Formula	Space group	Method	Result
MgSiSb2	Pna21	PET-OMat-S (machine-learned potential)	unit cell volume (16 atoms) 497.1 Å³
hexagonal B2Ir	P63/mmc, #194	DFT (LDA)	cell volume 55.97 Å³; number of formula units Z 2
orthorhombic IMnSe	Pmmn, #59	r2SCAN+rVV10	cell volume 167.6 Å³; number of formula units Z 2; volume per atom 27.93 Å³
InGaI6	C2	r2SCAN+D3(BJ)	unit cell volume 607.3 Å³; number of formula units Z 2
orthorhombic LaMgTe3Tl	Cmcm, #63	r2SCAN+rVV10	unit-cell volume (24 atoms) 846.2 Å³; volume per atom 35.26 Å³
cubic Pd2SbSc	Fm-3m, #225	r2SCAN+rVV10	cell volume (Z = 4) 279.7 Å³
tetragonal CoMnO6Sr2	P4/mmm, #123	PET-OMat-S (machine-learned potential)	conventional cell volume 116.3 Å³; number of atoms in the cell 10; volume per atom 11.63 Å³
Bi(BF4)3	P63/m	DFT-r2SCAN	conventional cell volume 399.0 Å³; number of atoms in the cell 32